We ran r2SCAN on tetragonal BaO7Rb2Ta2 (I4/mmm) and found that its distance to the convex hull is 0.0 meV/atom, its crystal binding energy relative to isolated atoms is 6.25 eV atom⁻¹, its ρ is 7.03 g/cm3 and its DFT+SOC formation energy is -2.967 eV atom⁻¹. We ran r²SCAN+rVV10 on tetragonal GaPSe4 (I-4) (T/K = 300) and found that its median mean free path of heat carriers is 39 nm, its median phonon group velocity (heat-carrying modes) is 1.8 km/s and its median heat-carrier lifetime is 19 ps. When trigonal zirconium phosphite (P-3) is calculated with r²SCAN+rVV10, the abs(C_Q) for O is 5.35 MHz and the max. NQR freq. (O) is 1.61 MHz. We ran r²SCAN+rVV10 on tetragonal AgMg2Rh (P4/mmm) and found that its shear modulus is 45 GPa and its Young's modulus is 116 GPa.